DFT results

CsMn2V2O7Cl in Pma2
functional: r2SCAN+U
hole effective mass along the b axis: 5.3 m_0
hole effective mass along the c axis: 5.8 m_0

LaIr2Zn2 in P4/mmm, No. 123
functional: r²SCAN
C11: 194 GPa
C12: 57.7 GPa
C13: 117 GPa
C33: 242 GPa
C44: 20.1 GPa
C66: 25.1 GPa